1. trigonal Pb$_{2}$CoZnO$_{2}$Se$_{2}$ (space group P3m1): PBEsol (remark: not the ground state) conventional cell volume 158.0 Å³, number of formula units Z 1
2. wurtzite zinc(II) oxide: r2SCAN unit cell volume (4 atoms) 47.24 Å³
3. rhombohedral Nb$_{2}$Co$_{3}$Ga$_{2}$ (space group R3m): r2SCAN unit cell volume (hexagonal axes) 293.2 Å³, number of atoms in the cell 21
4. 1T-TaS2 (space group P-3m1): optB88-vdW unit cell volume 59.04 Å³, number of atoms in the cell 3